First-principles data

1. Pd$_{2}$PuSi$_{2}$ [No. 139]: r2SCAN electric field gradient V$_{zz}$ at Pd -0.37 ×10²¹ V/m², EFG asymmetry parameter η at the Pd site 0.83, Pd quadrupolar coupling constant C$_{Q}$ (absolute value) 5.91 MHz, highest NQR transition frequency for Pd 1.61 MHz, electric field gradient V$_{zz}$ at Si 1.23 ×10²¹ V/m², EFG asymmetry parameter η at the Si site 0.44
2. MnW$_{2}$Ti$_{2}$ [No. 139]: r2SCAN electric field gradient V$_{zz}$ at Mn -1.28 ×10²¹ V/m², EFG asymmetry parameter η at the Mn site 0.00, Mn quadrupolar coupling constant C$_{Q}$ (absolute value) 10.2 MHz, highest NQR transition frequency for Mn 3.05 MHz
3. In$_{2}$Ir$_{2}$CoFeHf$_{2}$ [No. 115]: r2SCAN electric field gradient V$_{zz}$ at Hf -1.02 ×10²¹ V/m², EFG asymmetry parameter η at the Hf site 0.05, Hf quadrupolar coupling constant C$_{Q}$ (absolute value) 83.3 MHz, highest NQR transition frequency for Hf 17.9 MHz, electric field gradient V$_{zz}$ at Fe -6.66 ×10²¹ V/m², EFG asymmetry parameter η at the Fe site 0.06
4. CaRh3Ge7 [R-3c]: r2SCAN electric field gradient V$_{zz}$ at Ca 1.16 ×10²¹ V/m², EFG asymmetry parameter η at the Ca site 0.00, Ca quadrupolar coupling constant C$_{Q}$ (absolute value) 1.14 MHz, highest NQR transition frequency for Ca 0.245 MHz, electric field gradient V$_{zz}$ at Rh -3.26 ×10²¹ V/m², EFG asymmetry parameter η at the Rh site 0.50
5. In$_{2}$Pt$_{4}$La$_{3}$Ge$_{2}$ [No. 164]: r2SCAN electric field gradient V$_{zz}$ at In -6.59 ×10²¹ V/m², EFG asymmetry parameter η at the In site 0.00, In quadrupolar coupling constant C$_{Q}$ (absolute value) 123 MHz, highest NQR transition frequency for In 20.5 MHz, electric field gradient V$_{zz}$ at Ge 3.94 ×10²¹ V/m², EFG asymmetry parameter η at the Ge site 0.00
6. Ag$_{3}$SrBa [No. 63]: r2SCAN electric field gradient V$_{zz}$ at Ba -0.89 ×10²¹ V/m², EFG asymmetry parameter η at the Ba site 0.83, Ba quadrupolar coupling constant C$_{Q}$ (absolute value) 5.09 MHz, highest NQR transition frequency for Ba 2.82 MHz, electric field gradient V$_{zz}$ at Sr -0.37 ×10²¹ V/m², EFG asymmetry parameter η at the Sr site 0.83
7. Ir$_{3}$ZrSc$_{2}$ [No. 123]: r2SCAN electric field gradient V$_{zz}$ at Sc -1.02 ×10²¹ V/m², EFG asymmetry parameter η at the Sc site 0.00, Sc quadrupolar coupling constant C$_{Q}$ (absolute value) 5.44 MHz, highest NQR transition frequency for Sc 1.17 MHz, electric field gradient V$_{zz}$ at Zr -1.98 ×10²¹ V/m², EFG asymmetry parameter η at the Zr site 0.00
8. Ga$_{8}$Ag$_{6}$Mg [No. 148]: r2SCAN electric field gradient V$_{zz}$ at Mg 2.50 ×10²¹ V/m², EFG asymmetry parameter η at the Mg site 0.00, Mg quadrupolar coupling constant C$_{Q}$ (absolute value) 12.0 MHz, highest NQR transition frequency for Mg 3.61 MHz, electric field gradient V$_{zz}$ at Ag -2.83 ×10²¹ V/m², EFG asymmetry parameter η at the Ag site 0.90
9. Al$_{4}$CoGd$_{2}$Ge$_{2}$ [No. 139]: r2SCAN electric field gradient V$_{zz}$ at Gd 4.02 ×10²¹ V/m², EFG asymmetry parameter η at the Gd site 0.06, Gd quadrupolar coupling constant C$_{Q}$ (absolute value) 123 MHz, highest NQR transition frequency for Gd 61.7 MHz, electric field gradient V$_{zz}$ at Co 1.90 ×10²¹ V/m², EFG asymmetry parameter η at the Co site 0.01
10. InGeF3 [P21]: r²SCAN+rVV10 electric field gradient V$_{zz}$ at In -4.04 ×10²¹ V/m², EFG asymmetry parameter η at the In site 0.66, In quadrupolar coupling constant C$_{Q}$ (absolute value) 75.5 MHz, highest NQR transition frequency for In 12.1 MHz, electric field gradient V$_{zz}$ at Ge -19.0 ×10²¹ V/m², EFG asymmetry parameter η at the Ge site 0.07
11. Rb3Tl2O4 [C2/c]: r2SCAN electric field gradient V$_{zz}$ at Tl -20.0 ×10²¹ V/m², EFG asymmetry parameter η at the Tl site 0.75
12. BiAgBaSe$_{3}$ [No. 11]: r²SCAN+rVV10 electric field gradient V$_{zz}$ at Ag 2.55 ×10²¹ V/m², EFG asymmetry parameter η at the Ag site 0.08, electric field gradient V$_{zz}$ at Ba 4.17 ×10²¹ V/m², EFG asymmetry parameter η at the Ba site 0.46, Ba quadrupolar coupling constant C$_{Q}$ (absolute value) 23.8 MHz, highest NQR transition frequency for Ba 12.3 MHz
13. ReCaN$_{2}$ [No. 123]: r2SCAN electric field gradient V$_{zz}$ at Ca 0.94 ×10²¹ V/m², EFG asymmetry parameter η at the Ca site 0.00, Ca quadrupolar coupling constant C$_{Q}$ (absolute value) 0.925 MHz, highest NQR transition frequency for Ca 0.198 MHz, electric field gradient V$_{zz}$ at Re 62.2 ×10²¹ V/m², EFG asymmetry parameter η at the Re site 0.00
14. InMnLaS₃ [P2₁/m, no. 11]: r²SCAN+rVV10 electric field gradient V$_{zz}$ at La -6.63 ×10²¹ V/m², EFG asymmetry parameter η at the La site 0.21, La quadrupolar coupling constant C$_{Q}$ (absolute value) 33.0 MHz, highest NQR transition frequency for La 7.05 MHz, electric field gradient V$_{zz}$ at Mn 4.31 ×10²¹ V/m², EFG asymmetry parameter η at the Mn site 0.77
15. EuBrCl [No. 62]: r²SCAN+rVV10 electric field gradient V$_{zz}$ at Eu -5.58 ×10²¹ V/m², EFG asymmetry parameter η at the Eu site 0.85, Eu quadrupolar coupling constant C$_{Q}$ (absolute value) 122 MHz, highest NQR transition frequency for Eu 33.1 MHz, electric field gradient V$_{zz}$ at Br -5.50 ×10²¹ V/m², EFG asymmetry parameter η at the Br site 0.03
16. Sn$_{2}$CaBa$_{3}$O$_{9}$ [No. 164]: r2SCAN electric field gradient V$_{zz}$ at Ca -1.37 ×10²¹ V/m², EFG asymmetry parameter η at the Ca site 0.00, Ca quadrupolar coupling constant C$_{Q}$ (absolute value) 1.35 MHz, highest NQR transition frequency for Ca 0.290 MHz, electric field gradient V$_{zz}$ at Sn 0.06 ×10²¹ V/m², EFG asymmetry parameter η at the Sn site 0.00
17. Ca2MnWN4 [Pmn21]: r2SCAN electric field gradient V$_{zz}$ at Ca -2.71 ×10²¹ V/m², EFG asymmetry parameter η at the Ca site 0.41, Ca quadrupolar coupling constant C$_{Q}$ (absolute value) 2.67 MHz, highest NQR transition frequency for Ca 0.563 MHz, electric field gradient V$_{zz}$ at Mn 1.67 ×10²¹ V/m², EFG asymmetry parameter η at the Mn site 0.06
18. KRb₄F₆ [R3̄c, no. 167]: r2SCAN electric field gradient V$_{zz}$ at K -0.09 ×10²¹ V/m², EFG asymmetry parameter η at the K site 0.00, K quadrupolar coupling constant C$_{Q}$ (absolute value) 0.131 MHz, highest NQR transition frequency for K 0.066 MHz, electric field gradient V$_{zz}$ at F 7.82 ×10²¹ V/m², EFG asymmetry parameter η at the F site 0.13
19. Nb$_{4}$Ti$_{2}$C$_{3}$S$_{3}$ [No. 15]: r2SCAN electric field gradient V$_{zz}$ at Ti 1.23 ×10²¹ V/m², EFG asymmetry parameter η at the Ti site 0.06, Ti quadrupolar coupling constant C$_{Q}$ (absolute value) 7.33 MHz, highest NQR transition frequency for Ti 1.57 MHz
20. RhCu$_{6}$F$_{12}$ [No. 148]: r²SCAN+U electric field gradient V$_{zz}$ at Cu 9.10 ×10²¹ V/m², EFG asymmetry parameter η at the Cu site 0.41, Cu quadrupolar coupling constant C$_{Q}$ (absolute value) 48.4 MHz, highest NQR transition frequency for Cu 24.9 MHz, electric field gradient V$_{zz}$ at Rh -1.34 ×10²¹ V/m², EFG asymmetry parameter η at the Rh site 0.00
21. AgHoTe$_{2}$ [No. 113]: r²SCAN+rVV10 electric field gradient V$_{zz}$ at Ag 4.40 ×10²¹ V/m², EFG asymmetry parameter η at the Ag site 0.00, electric field gradient V$_{zz}$ at Te 12.3 ×10²¹ V/m², EFG asymmetry parameter η at the Te site 0.90
22. Sn$_{8}$ZnSr$_{4}$ [No. 25]: r2SCAN electric field gradient V$_{zz}$ at Zn -0.61 ×10²¹ V/m², EFG asymmetry parameter η at the Zn site 0.10, Zn quadrupolar coupling constant C$_{Q}$ (absolute value) 1.80 MHz, highest NQR transition frequency for Zn 0.539 MHz
23. UCa$_{2}$Tl$_{2}$Se$_{6}$ [No. 12]: r²SCAN+rVV10 electric field gradient V$_{zz}$ at Tl -4.93 ×10²¹ V/m², EFG asymmetry parameter η at the Tl site 0.19, electric field gradient V$_{zz}$ at Ca 0.68 ×10²¹ V/m², EFG asymmetry parameter η at the Ca site 0.08, Ca quadrupolar coupling constant C$_{Q}$ (absolute value) 0.672 MHz, highest NQR transition frequency for Ca 0.144 MHz
24. CaSbO$_{2}$I [No. 63]: r2SCAN electric field gradient V$_{zz}$ at I 9.28 ×10²¹ V/m², EFG asymmetry parameter η at the I site 0.35, I quadrupolar coupling constant C$_{Q}$ (absolute value) 154 MHz, highest NQR transition frequency for I 45.3 MHz
25. Ba3S2 [R-3m]: r²SCAN+rVV10 electric field gradient V$_{zz}$ at S 0.26 ×10²¹ V/m², EFG asymmetry parameter η at the S site 0.00, S quadrupolar coupling constant C$_{Q}$ (absolute value) 0.435 MHz, highest NQR transition frequency for S 0.218 MHz
26. Li4AgGaAl2 [P-4m2]: r2SCAN electric field gradient V$_{zz}$ at Al -0.14 ×10²¹ V/m², EFG asymmetry parameter η at the Al site 0.87, Al quadrupolar coupling constant C$_{Q}$ (absolute value) 0.484 MHz, highest NQR transition frequency for Al 0.131 MHz
27. PuIn$_{2}$YSe$_{4}$ [No. 10]: r²SCAN+rVV10 electric field gradient V$_{zz}$ at Y 0.77 ×10²¹ V/m², EFG asymmetry parameter η at the Y site 0.11
28. ScCe$_{2}$Cs$_{2}$S$_{6}$ [No. 12]: r²SCAN+rVV10 electric field gradient V$_{zz}$ at Cs -13.4 ×10²¹ V/m², EFG asymmetry parameter η at the Cs site 0.05, Cs quadrupolar coupling constant C$_{Q}$ (absolute value) 1.12 MHz, highest NQR transition frequency for Cs 0.239 MHz, electric field gradient V$_{zz}$ at Sc -0.56 ×10²¹ V/m², EFG asymmetry parameter η at the Sc site 1
29. Y8Si3AsTe4 [R-3m]: r²SCAN+rVV10 electric field gradient V$_{zz}$ at Si 0.31 ×10²¹ V/m², EFG asymmetry parameter η at the Si site 0.18, electric field gradient V$_{zz}$ at As 0.99 ×10²¹ V/m², EFG asymmetry parameter η at the As site 0.00, As quadrupolar coupling constant C$_{Q}$ (absolute value) 7.41 MHz, highest NQR transition frequency for As 3.71 MHz
30. Sn$_{2}$Sc$_{6}$CO [No. 225]: r2SCAN electric field gradient V$_{zz}$ at Sc -6.69 ×10²¹ V/m², EFG asymmetry parameter η at the Sc site 0.00, Sc quadrupolar coupling constant C$_{Q}$ (absolute value) 35.6 MHz, highest NQR transition frequency for Sc 7.62 MHz, electric field gradient V$_{zz}$ at Sn 0.00 ×10²¹ V/m², electric field gradient V$_{zz}$ at C 0.00 ×10²¹ V/m²
31. Pt$_{3}$Rh$_{3}$Fe$_{2}$ [No. 47]: r2SCAN electric field gradient V$_{zz}$ at Fe 0.81 ×10²¹ V/m², EFG asymmetry parameter η at the Fe site 0.77
32. K$_{3}$GeTe$_{3}$ [No. 15]: r²SCAN+rVV10 electric field gradient V$_{zz}$ at Ge -3.29 ×10²¹ V/m², EFG asymmetry parameter η at the Ge site 0.40, Ge quadrupolar coupling constant C$_{Q}$ (absolute value) 15.6 MHz, highest NQR transition frequency for Ge 2.56 MHz